First-principles data

We ran r2SCAN+rVV10 on I-42d SiO2(100) on R-3m BaTiF6(01-12) and found that its closest atomic contact across the interface is 1.64 Å.
When Ta (100) [Im-3m]/PbTe (100) [Fm-3m] is calculated with r2SCAN+rVV10, the closest atomic contact across the interface is 2.89 Å.
When Tc (10-10) [P63/mmc]/PbS (100) [Fm-3m] is calculated with r2SCAN+rVV10, the closest atomic contact across the interface is 2.30 Å and the interface dipole Δ is 0.40 eV.
We ran r2SCAN+rVV10 on Pd2Si (0001) [P-62m]/SrZnO2 (001) [Pnma] and found that its closest atomic contact across the interface is 1.78 Å and its interface dipole Δ is 1.83 eV.
We ran r2SCAN+rVV10 on Fd-3m MgAl2O4(100) on Pnma CaSnO3(010), fit 2 and found that its closest atomic contact across the interface is 1.82 Å.
We ran r2SCAN+rVV10 on V3Sb (110) [Pm-3n]/CdSe (110) [F-43m] and found that its closest atomic contact across the interface is 2.40 Å and its interface dipole Δ is -0.71 eV.
We ran r2SCAN+rVV10 on ZrTe (10-10) [P-6m2]/Bi2SiO5 (100) [Cmc21] and found that its closest atomic contact across the interface is 3.21 Å.
We ran r2SCAN+rVV10 on I41/amd WB(001) on Pbam Bi2Al4O9(010) and found that its closest atomic contact across the interface is 1.91 Å and its interface dipole Δ is 0.805 eV.
When Pm-3m Sr3SnO(100) on Pnma GeSe(100), fit 2 is calculated with r2SCAN+rVV10, the closest atomic contact across the interface is 3.12 Å and the interface dipole Δ is -0.722 eV.
When BaMoO3 (100) [Pm-3m]/Te (10-10) [P3121] is calculated with r2SCAN+rVV10, the closest atomic contact across the interface is 2.68 Å and the interface dipole Δ is -1.30 eV.
We ran r2SCAN+rVV10 on Ag (100) [Fm-3m]/PbTiO3 (100) [P4mm] and found that its closest atomic contact across the interface is 2.42 Å and its interface dipole Δ is 0.638 eV.
We ran r2SCAN+rVV10 on TiC (100) [Fm-3m]/KCl (100) [Fm-3m] and found that its closest atomic contact across the interface is 2.95 Å and its interface dipole Δ is 1.30 eV.
We ran r2SCAN+rVV10 on Pm-3m BaNbO3(100) on P-42m AgIn5Se8(001) and found that its closest atomic contact across the interface is 3.20 Å and its interface dipole Δ is -2.40 eV.
We ran r2SCAN+rVV10 on RuAs2 (010) [Pnnm]/BiAlO3 (11-20) [R3c] and found that its closest atomic contact across the interface is 2.21 Å.
We ran r2SCAN+rVV10 on Pmmn CuTe(001) on I4/mmm SnF4(001) and found that its closest atomic contact across the interface is 3.18 Å and its interface dipole Δ is -2.22 eV.
When K (110) [Im-3m]/CaPtO3 (110) [Cmcm] is calculated with r2SCAN+rVV10, the closest atomic contact across the interface is 2.45 Å and the interface dipole Δ is -3.42 eV.